First-principles data

r2SCANh gives CoB [Pnma, #62] a calculated band-gap energy of 0.10 eV. Experiment gives CoB (Pnma) a band gap of 0 eV (a metal, no gap).
r²SCAN gives Y8Se [P-62m, #189] a d(log moment)/d(log volume) of 2.12 and a modulus of hydrostatic compression of 44.9 GPa.